Calculated properties

- rutile SnO$_2$, Sb substituting for Sn: HSE06 hybrid DFT (remark: shallow levels aren't counted) lowest-energy charge state throughout the bandgap 1 e